Computed values

tetragonal VPd₃Cu₂ (P4/mmm) by PET-MAD-S 1.6 (machine-learned potential) -> unit-cell volume (Z = 1) 81.08 Å³, volume per atom 13.51 Å³
rhombohedral YScCF₂ (R3̄m) by r2SCAN+rVV10 -> unit-cell volume (hexagonal axes, 30 atoms) 417.0 Å³
orthorhombic Nb₂V₂CN₃ (Cmmm) by r²SCAN -> unit-cell volume 159.1 Å³, number of atoms in the cell 16
CuAu-ordered Al₀.₅Ga₀.₅N (P4̄m2) by PBE+D3(BJ) -> unit-cell volume 43.93 Å³, number of atoms in the cell 4
hexagonal LaNiSnH₂ (P6₃/mmc) by r²SCAN -> unit-cell volume 148.3 Å³, number of atoms in the cell 10, volume per atom 14.83 Å³
monoclinic YCuTe₂ (P2/m) by r2SCAN+rVV10 -> unit-cell volume (Z = 2) 219.9 Å³
rhombohedral BaCaCuGa (R3m) by r²SCAN -> unit-cell volume (hexagonal axes) 393.3 Å³, number of formula units Z 3, volume per atom 32.78 Å³
triclinic Ag₄₀Au₁₅Al (P1) by GGA-PBEsol -> unit-cell volume 936.3 Å³, number of atoms in the cell 56
Mn2HgCd (Fm-3m) by r²SCAN -> unit-cell volume (16 atoms) 287.8 Å³, volume per atom 17.99 Å³
monoclinic AlGa₃Sb₃As (Cm) by MACE-MPA-0 (machine-learned potential) -> unit-cell volume 451.7 Å³, number of atoms in the cell 16, volume per atom 28.23 Å³
triclinic Lu₈MnGe₃O₂₀ (P1) by r²SCAN -> unit-cell volume (32 atoms) 426.2 Å³
Sr2NiPtO6 (Cm) by r2SCAN+U -> unit-cell volume (Z = 2) 244.4 Å³, volume per atom 12.22 Å³
hcp Au (P63/mmc) by EAM (force field) -> unit-cell volume (2 atoms) 33.94 Å³
cubic InGa (Pm3̄m) by r²SCAN -> unit-cell volume 44.96 Å³, number of formula units Z 1, volume per atom 22.48 Å³
tetragonal CuAlO₂ (I4̄2d) by r²SCAN -> unit-cell volume (Z = 4) 174.7 Å³
monoclinic TiFeB₂ (P2₁/c) by GGA-PBEsol -> unit-cell volume 144.2 Å³, number of formula units Z 4
antiperovskite Ni₃InN by r²SCAN -> unit-cell volume 56.50 Å³, number of formula units Z 1
monoclinic Y₂Fe₃RuAs₂P₂ (C2) by HISS+SOC -> unit-cell volume 292.4 Å³, number of atoms in the cell 20
cubic Sr₁₆Al₂₄O₄₈Se₃I (F4̄3m) by r²SCAN -> unit-cell volume (Z = 4) 6547 Å³
monoclinic Ca₄PSbBr₂ (P2/m) by mBEEF -> unit-cell volume (8 atoms) 244.6 Å³
rhombohedral CH₆F₆N₃As (R3̄m) by rVV10 -> unit-cell volume (hexagonal axes) 981.5 Å³, number of formula units Z 6, volume per atom 9.623 Å³
tetragonal CsRbIrCl₄Br₂ (I4̄m2) by r²SCAN -> unit-cell volume (18 atoms) 543.8 Å³
monoclinic Rb₂TeBr₃Cl₃ (Cm) by vdW-DF3-opt1 -> unit-cell volume 559.4 Å³, number of atoms in the cell 18
monoclinic GaTaO₄ (C2/m) by SevenNet-0+D3(BJ) (machine-learned potential) -> unit-cell volume 304.6 Å³, number of atoms in the cell 24, volume per atom 12.69 Å³